Simulation summary

Calculations on Ag2HgSiO4 [I-4] with DFT-PBEsol yield a cell volume V of 213.2 Å³ and a number of atoms in the cell of 16.
Calculations on tetragonal Heusler Rh2FeSn with OFR2 yield a cell volume V of 117.8 Å³ and a number of formula units Z of 2.
Calculations on tetragonal YTe3 [I41/amd] with r2SCAN+rVV10 yield a cell volume V (32 atoms) of 961.3 Å³ and a volume per atom of 30.04 Å³.
Calculations on orthorhombic Y4PSb3 [Cmmm] with DFT-r2SCAN yield a cell volume V of 449.8 Å³ and a number of formula units Z of 2.
With DFT-r2SCAN, we obtain for CdSO4 [P6222] a cell volume V of 253.3 Å³, a number of formula units Z of 3 and a volume per atom of 14.07 Å³.
With r2SCAN+rVV10, we obtain for tetragonal PtZn3 [I4/mmm] a cell volume V (Z = 2) of 110.0 Å³.
Calculations on orthorhombic Sc2Ni3ZnSb3 [Imm2] with r2SCAN+rVV10 yield a cell volume V (Z = 2) of 326.3 Å³.
Calculations on pseudobrookite-type FeTi2O5 with DFT-r2SCAN yield a cell volume V of 366.4 Å³ and a number of atoms in the cell of 32.
Calculations on hexagonal Y4SbAsS3 [P-6m2] with DFT-PBEsol yield a cell volume V (Z = 1) of 227.3 Å³ and a volume per atom of 25.26 Å³.
Calculations on trigonal Zn2Ga2S5 [P-3m1] with PBE+D3(BJ) yield a cell volume V (Z = 1) of 156.4 Å³.
Calculations on tetragonal Ni2CuAl [I4/mmm] with DFT-PBEsol yield a cell volume V of 89.53 Å³ and a number of formula units Z of 2.
Calculations on tetragonal ReRh2Ir [P4mm] with DFT-r2SCAN yield a cell volume V (4 atoms) of 56.24 Å³ and a volume per atom of 14.06 Å³.
With PET-OMat-S+D3(BJ) (machine-learned potential), we obtain for 3R-MoSSe [R3m] a cell volume V (hexagonal axes) of 166.5 Å³, a number of formula units Z of 3 and a volume per atom of 18.50 Å³.
Calculations on tetragonal LaAg2Si2 [I4/mmm] with PET-OMat-S (machine-learned potential) yield a cell volume V (10 atoms) of 199.0 Å³.
With PET-MAD-S 1.6 (machine-learned potential), we obtain for BeZnS2 [Pmc21] a cell volume V of 135.4 Å³, a number of formula units Z of 2 and a volume per atom of 16.92 Å³.
Calculations on tetragonal CeIrGa3 [I4mm] with SevenNet-0 (machine-learned potential) (remark: doubtful: it relaxed to a cell whose proportions differ from the given one's by over 8%) yield a cell volume V (Z = 2) of 196.6 Å³ and a volume per atom of 19.66 Å³.
With optB88-vdW, we obtain for HoRh [Pm-3m] a cell volume V of 39.18 Å³ and a number of atoms in the cell of 2.
Calculations on FeNi2Ga [P4/mmm] with DFT-PBEsol yield a cell volume V (Z = 1) of 45.20 Å³.
Calculations on Pt10PbGeP2 [I4/mmm] with DFT-PBEsol yield a cell volume V of 438.1 Å³ and a number of atoms in the cell of 28.
Calculations on orthorhombic FePd2Se2 [Ibam] with DFT-r2SCAN yield a cell volume V of 333.6 Å³, a number of atoms in the cell of 20 and a volume per atom of 16.68 Å³.
With r2SCAN+D3(BJ), we obtain for rhombohedral Li2HfCl6 [R-3] a cell volume V (hexagonal axes) of 600.3 Å³, a number of atoms in the cell of 27 and a volume per atom of 22.23 Å³.
Calculations on Ru4PtGa5 [P4/mmm] with DFT-r2SCAN yield a cell volume V of 137.0 Å³ and a number of atoms in the cell of 10.
With DFT-r2SCAN, we obtain for monoclinic Y4ZrSi [C2/m] a cell volume V of 2724 Å³ and a number of formula units Z of 16.
With DFT-PBEsol, we obtain for GaAlN2 [P4/mmm] a cell volume V of 35.46 Å³ and a number of atoms in the cell of 4.